| crystal | space group | functional | result |
|---|---|---|---|
| CuTiSnS4 | Imma | DFT (r2SCAN) | EFG tensor eigenvalue V_zz for Cu -0.60 ×10²¹ V/m²; copper electric field gradient (EFG) asymmetry parameter 1; Cu quadrupolar coupling magnitude 3.21 MHz; highest pure quadrupole resonance frequency of copper 1.85 MHz; EFG tensor eigenvalue V_zz for Ti -2.87 ×10²¹ V/m²; titanium electric field gradient (EFG) asymmetry parameter 0.38 |
| orthorhombic CrLiCl₄ | Imma | r2SCAN+U | EFG tensor eigenvalue V_zz for Li 0.101 ×10²¹ V/m²; lithium electric field gradient (EFG) asymmetry parameter 0.12; Li quadrupolar coupling magnitude 0.097 MHz; highest pure quadrupole resonance frequency of lithium 0.049 MHz; EFG tensor eigenvalue V_zz for Cr -5.03 ×10²¹ V/m²; chromium electric field gradient (EFG) asymmetry parameter 0.16 |
| CeHfFe2H6 | R-3m | DFT (r2SCAN) | EFG tensor eigenvalue V_zz for H 0.65 ×10²¹ V/m²; hydrogen electric field gradient (EFG) asymmetry parameter 0.48; H quadrupolar coupling magnitude 0.045 MHz; highest pure quadrupole resonance frequency of hydrogen 0.039 MHz |
| Mn4GaGeC2 | P-6m2 | DFT (r2SCAN) | EFG tensor eigenvalue V_zz for Ga -10.2 ×10²¹ V/m²; gallium electric field gradient (EFG) asymmetry parameter 0.00; Ga quadrupolar coupling magnitude 42.0 MHz; highest pure quadrupole resonance frequency of gallium 21.0 MHz; EFG tensor eigenvalue V_zz for Ge -14.7 ×10²¹ V/m²; germanium electric field gradient (EFG) asymmetry parameter 0.00 |
| orthorhombic AuPd₂La₂ | Cmmm | DFT (r2SCAN) | EFG tensor eigenvalue V_zz for La 6.62 ×10²¹ V/m²; lanthanum electric field gradient (EFG) asymmetry parameter 0.23; La quadrupolar coupling magnitude 33.0 MHz; highest pure quadrupole resonance frequency of lanthanum 7.03 MHz; EFG tensor eigenvalue V_zz for Pd -15.1 ×10²¹ V/m²; palladium electric field gradient (EFG) asymmetry parameter 0.94 |
| rhombohedral VPdS₂ | R-3m | DFT (r2SCAN) | EFG tensor eigenvalue V_zz for V -5.59 ×10²¹ V/m²; vanadium electric field gradient (EFG) asymmetry parameter 0.31; V quadrupolar coupling magnitude 7.03 MHz; highest pure quadrupole resonance frequency of vanadium 1.49 MHz; EFG tensor eigenvalue V_zz for S 1.33 ×10²¹ V/m²; sulfur electric field gradient (EFG) asymmetry parameter 0.10 |
| cubic Cr₂MnSe₄ | Fd-3m | DFT (r2SCAN) | EFG tensor eigenvalue V_zz for Mn 0.00 ×10²¹ V/m²; EFG tensor eigenvalue V_zz for Cr -0.94 ×10²¹ V/m²; chromium electric field gradient (EFG) asymmetry parameter 0.00; Cr quadrupolar coupling magnitude 3.39 MHz; highest pure quadrupole resonance frequency of chromium 1.70 MHz; EFG tensor eigenvalue V_zz for Se 1.72 ×10²¹ V/m² |
| NbVW | Imma | DFT (r2SCAN) | EFG tensor eigenvalue V_zz for Nb -0.81 ×10²¹ V/m²; niobium electric field gradient (EFG) asymmetry parameter 0.88; Nb quadrupolar coupling magnitude 6.28 MHz; highest pure quadrupole resonance frequency of niobium 0.978 MHz; EFG tensor eigenvalue V_zz for V -2.31 ×10²¹ V/m²; vanadium electric field gradient (EFG) asymmetry parameter 0.32 |
| Ir2ZrSn | P63/mmc | DFT (r2SCAN) | EFG tensor eigenvalue V_zz for Zr -2.39 ×10²¹ V/m²; zirconium electric field gradient (EFG) asymmetry parameter 0.00; Zr quadrupolar coupling magnitude 10.2 MHz; highest pure quadrupole resonance frequency of zirconium 3.05 MHz; EFG tensor eigenvalue V_zz for Sn 15.1 ×10²¹ V/m²; tin electric field gradient (EFG) asymmetry parameter 0.00 |
| hexagonal In₂CuSc₆ | P-62m | DFT (r2SCAN) | EFG tensor eigenvalue V_zz for Cu 6.00 ×10²¹ V/m²; copper electric field gradient (EFG) asymmetry parameter 0.00; Cu quadrupolar coupling magnitude 31.9 MHz; highest pure quadrupole resonance frequency of copper 16.0 MHz; EFG tensor eigenvalue V_zz for In 18.2 ×10²¹ V/m²; indium electric field gradient (EFG) asymmetry parameter 0.00 |
| hexagonal Rh₃Ni₃MgP₄ | P-6m2 | DFT (r2SCAN) | EFG tensor eigenvalue V_zz for Mg -0.54 ×10²¹ V/m²; magnesium electric field gradient (EFG) asymmetry parameter 0.00; Mg quadrupolar coupling magnitude 2.62 MHz; highest pure quadrupole resonance frequency of magnesium 0.785 MHz; EFG tensor eigenvalue V_zz for Ni 1.02 ×10²¹ V/m²; nickel electric field gradient (EFG) asymmetry parameter 0.00 |
| monoclinic LaVO₂(IO₃)₄·H₂O | P2₁ | DFT (r2SCAN) | EFG tensor eigenvalue V_zz for La 11.5 ×10²¹ V/m²; lanthanum electric field gradient (EFG) asymmetry parameter 0.40; La quadrupolar coupling magnitude 57.4 MHz; highest pure quadrupole resonance frequency of lanthanum 12.1 MHz; EFG tensor eigenvalue V_zz for V -7.18 ×10²¹ V/m²; vanadium electric field gradient (EFG) asymmetry parameter 0.70 |
| Na2CuAlP2 | Ibam | DFT (r2SCAN) | EFG tensor eigenvalue V_zz for P 0.62 ×10²¹ V/m²; phosphorus electric field gradient (EFG) asymmetry parameter 0.98 |
| YHfAu4 | P4/mmm | DFT (r2SCAN) | EFG tensor eigenvalue V_zz for Y -1.19 ×10²¹ V/m²; yttrium electric field gradient (EFG) asymmetry parameter 0.00; EFG tensor eigenvalue V_zz for Hf -8.95 ×10²¹ V/m²; hafnium electric field gradient (EFG) asymmetry parameter 0.00; Hf quadrupolar coupling magnitude 729 MHz; highest pure quadrupole resonance frequency of hafnium 156 MHz |
| orthorhombic Co₄Hf₃Ge₂Si₂ | Immm | DFT (r2SCAN) | EFG tensor eigenvalue V_zz for Co -4.15 ×10²¹ V/m²; cobalt electric field gradient (EFG) asymmetry parameter 0.52; Co quadrupolar coupling magnitude 42.1 MHz; highest pure quadrupole resonance frequency of cobalt 8.78 MHz; EFG tensor eigenvalue V_zz for Ge 7.45 ×10²¹ V/m²; germanium electric field gradient (EFG) asymmetry parameter 0.26 |
| tetragonal Co₈YLa₃P₈ | P4/mmm | DFT (r2SCAN) | EFG tensor eigenvalue V_zz for Y -2.05 ×10²¹ V/m²; yttrium electric field gradient (EFG) asymmetry parameter 0.00 |
| triclinic PtC₁₀N₂H₈Cl₂F₂ | P-1 | r2SCAN+rVV10 | EFG tensor eigenvalue V_zz for N -3.76 ×10²¹ V/m²; nitrogen electric field gradient (EFG) asymmetry parameter 0.07; N quadrupolar coupling magnitude 1.86 MHz; highest pure quadrupole resonance frequency of nitrogen 1.43 MHz; EFG tensor eigenvalue V_zz for Cl 20.9 ×10²¹ V/m²; chlorine electric field gradient (EFG) asymmetry parameter 0.12 |
| tetragonal GaPt₆Pd₂ | P4₂/mnm | DFT (r2SCAN) | EFG tensor eigenvalue V_zz for Pd -1.40 ×10²¹ V/m²; Pd quadrupolar coupling magnitude 22.3 MHz; highest pure quadrupole resonance frequency of palladium 6.43 MHz; EFG tensor eigenvalue V_zz for Ga 0.54 ×10²¹ V/m²; gallium electric field gradient (EFG) asymmetry parameter 0.44 |
| orthorhombic chromium antimony triselenide (CrSbSe₃) | Pnma | r2SCAN+rVV10 | EFG tensor eigenvalue V_zz for Cr -1.22 ×10²¹ V/m²; chromium electric field gradient (EFG) asymmetry parameter 0.85; Cr quadrupolar coupling magnitude 4.43 MHz; highest pure quadrupole resonance frequency of chromium 2.47 MHz; EFG tensor eigenvalue V_zz for Sb -18.2 ×10²¹ V/m²; antimony electric field gradient (EFG) asymmetry parameter 0.14 |
| monoclinic LaSr₂KTe₄ | P2/m | r2SCAN+rVV10 | EFG tensor eigenvalue V_zz for K -0.27 ×10²¹ V/m²; potassium electric field gradient (EFG) asymmetry parameter 0.87; K quadrupolar coupling magnitude 0.393 MHz; highest pure quadrupole resonance frequency of potassium 0.220 MHz; EFG tensor eigenvalue V_zz for La -5.47 ×10²¹ V/m²; lanthanum electric field gradient (EFG) asymmetry parameter 0.16 |
| trigonal Ga₂Pd₂MgY | P-3m1 | DFT (r2SCAN) | EFG tensor eigenvalue V_zz for Pd 5.80 ×10²¹ V/m²; palladium electric field gradient (EFG) asymmetry parameter 0.00; Pd quadrupolar coupling magnitude 92.5 MHz; highest pure quadrupole resonance frequency of palladium 27.8 MHz; EFG tensor eigenvalue V_zz for Ga 8.40 ×10²¹ V/m²; gallium electric field gradient (EFG) asymmetry parameter 0.00 |
| CoInNbS3 | P21/m | DFT (r2SCAN) | EFG tensor eigenvalue V_zz for Co 3.46 ×10²¹ V/m²; cobalt electric field gradient (EFG) asymmetry parameter 0.70; Co quadrupolar coupling magnitude 35.1 MHz; highest pure quadrupole resonance frequency of cobalt 7.14 MHz; EFG tensor eigenvalue V_zz for In 4.82 ×10²¹ V/m²; indium electric field gradient (EFG) asymmetry parameter 0.93 |
| orthorhombic SnIn₂PdIr₂Y₃ | Amm2 | DFT (r2SCAN) | EFG tensor eigenvalue V_zz for Pd 4.72 ×10²¹ V/m²; palladium electric field gradient (EFG) asymmetry parameter 0.21; Pd quadrupolar coupling magnitude 75.3 MHz; highest pure quadrupole resonance frequency of palladium 22.4 MHz; EFG tensor eigenvalue V_zz for In -3.66 ×10²¹ V/m²; indium electric field gradient (EFG) asymmetry parameter 0.96 |
| rhombohedral VNa₃K₃I₈ | R-3m | r2SCAN+U+rVV10 | EFG tensor eigenvalue V_zz for K -0.98 ×10²¹ V/m²; potassium electric field gradient (EFG) asymmetry parameter 0.47; K quadrupolar coupling magnitude 1.43 MHz; highest pure quadrupole resonance frequency of potassium 0.740 MHz; EFG tensor eigenvalue V_zz for Na 0.21 ×10²¹ V/m²; sodium electric field gradient (EFG) asymmetry parameter 0.46 |
| CoPd12In3 | P4/mmm | DFT (r2SCAN) | EFG tensor eigenvalue V_zz for Co 1.81 ×10²¹ V/m²; cobalt electric field gradient (EFG) asymmetry parameter 0.00; Co quadrupolar coupling magnitude 18.4 MHz; highest pure quadrupole resonance frequency of cobalt 3.94 MHz |
| trigonal Bi₂CaSr₂ | P-3m1 | r2SCAN+rVV10 | EFG tensor eigenvalue V_zz for Sr -0.129 ×10²¹ V/m²; strontium electric field gradient (EFG) asymmetry parameter 0.00; Sr quadrupolar coupling magnitude 0.954 MHz; highest pure quadrupole resonance frequency of strontium 0.159 MHz; EFG tensor eigenvalue V_zz for Ca 1.23 ×10²¹ V/m²; calcium electric field gradient (EFG) asymmetry parameter 0.00 |
| rhombohedral Li₃TlN₄O₁₂ | R32 | DFT (r2SCAN) | EFG tensor eigenvalue V_zz for Li 0.04 ×10²¹ V/m²; lithium electric field gradient (EFG) asymmetry parameter 0.42; Li quadrupolar coupling magnitude 0.039 MHz; highest pure quadrupole resonance frequency of lithium 0.020 MHz; EFG tensor eigenvalue V_zz for Tl -8.34 ×10²¹ V/m²; thallium electric field gradient (EFG) asymmetry parameter 0.00 |
| rhombohedral Sr₆ScGaB₆O₁₈ | R-3 | DFT (r2SCAN) | EFG tensor eigenvalue V_zz for Sr -5.30 ×10²¹ V/m²; strontium electric field gradient (EFG) asymmetry parameter 0.43; Sr quadrupolar coupling magnitude 39.1 MHz; highest pure quadrupole resonance frequency of strontium 6.41 MHz; EFG tensor eigenvalue V_zz for Sc -1.50 ×10²¹ V/m²; scandium electric field gradient (EFG) asymmetry parameter 0.00 |
| Ti2IrZn5 | Pbam | DFT (r2SCAN) | EFG tensor eigenvalue V_zz for Ti 2.69 ×10²¹ V/m²; titanium electric field gradient (EFG) asymmetry parameter 0.03; Ti quadrupolar coupling magnitude 16.1 MHz; highest pure quadrupole resonance frequency of titanium 3.44 MHz |
| orthorhombic TiLu₂O₅ | Pnma | DFT (r2SCAN) | EFG tensor eigenvalue V_zz for Ti -5.61 ×10²¹ V/m²; titanium electric field gradient (EFG) asymmetry parameter 0.63; Ti quadrupolar coupling magnitude 33.5 MHz; highest pure quadrupole resonance frequency of titanium 6.88 MHz |
| SrAg5In7 | Imm2 | DFT (r2SCAN) | EFG tensor eigenvalue V_zz for Sr -0.55 ×10²¹ V/m²; strontium electric field gradient (EFG) asymmetry parameter 0.81; Sr quadrupolar coupling magnitude 4.05 MHz; highest pure quadrupole resonance frequency of strontium 0.638 MHz |
| tetragonal Pt₂HfSr | P4/mmm | DFT (r2SCAN) | EFG tensor eigenvalue V_zz for Sr -9.25 ×10²¹ V/m²; strontium electric field gradient (EFG) asymmetry parameter 0.00; Sr quadrupolar coupling magnitude 68.2 MHz; highest pure quadrupole resonance frequency of strontium 11.4 MHz; hafnium electric field gradient (EFG) asymmetry parameter 0.00 |